DFT results

[r²SCAN] La3Pt2Zn2Ge4 in Immm: interband ε2 (0.5 eV) = 42, interband ε2 (0.75 eV) = 32, interband ε2 (1 eV) = 24, interband ε2 (1.25 eV) = 19, interband ε2 (1.5 eV) = 15, interband ε2 (2 eV) = 16
[r²SCAN] LuCo in I4_1/amd, (100) slab: surface energy = 1.52 J/m2
[r²SCAN] Y3Mg3PdPtCu in P-6 (remark: metallic, and in good metals electrons carry most of the heat): bulk over shear modulus = 3.12, longitudinal sound speed = 4.21 km/s, transverse sound speed = 1.99 km/s, mean sound speed = 2.24 km/s, Debye temperature = 241 K, minimum lattice thermal conductivity = 0.59 W/(m K)
[r²SCAN] BaCu6As2 in P4/mmm, (100) slab, top layer BaCu3, then Cu3As2: work function = 3.17 eV